DFT results

r2SCAN+rVV10 predicts that Si0.68Ca0.25Zr0.07O1.622N0.085 glass (remark: a learned potential made the glass) has a minimum thermal conductivity at 300 K (Cahill-Pohl model) of 1.0 W/(m·K), a glass-limit thermal conductivity from Cahill's formula for T ≫ Θ_D of 1.1 W/(m·K), a compressional wave velocity of 5.55 km s⁻¹ and a transverse speed of sound of 3.13 km s⁻¹.
r2SCAN+rVV10 gives 81SiO2-19Al2O3 glass (mol%) (remark: a learned potential made the glass) a minimum thermal conductivity at 300 K (Cahill-Pohl model) of 1.1 W/(m·K), a glass-limit thermal conductivity from Cahill's formula for T ≫ Θ_D of 1.3 W/(m·K), a compressional wave velocity of 6.10 km s⁻¹ and a transverse speed of sound of 3.64 km s⁻¹.
r2SCAN+rVV10 predicts that amorphous Sb34In11Te55 (remark: a learned potential made the glass; its conductivities tend to be high) has a minimum thermal conductivity at 300 K (Cahill-Pohl model) of 0.24 W/(m·K), a glass-limit thermal conductivity from Cahill's formula for T ≫ Θ_D of 0.24 W/(m·K), a compressional wave velocity of 2.29 km s⁻¹ and a transverse speed of sound of 1.20 km s⁻¹.
r2SCAN+rVV10 gives Sb33As29S38 glass (remark: a learned potential made the glass; its conductivities tend to be high) a minimum thermal conductivity at 300 K (Cahill-Pohl model) of 0.32 W/(m·K), a glass-limit thermal conductivity from Cahill's formula for T ≫ Θ_D of 0.32 W/(m·K), a compressional wave velocity of 2.53 km s⁻¹ and a transverse speed of sound of 1.39 km s⁻¹.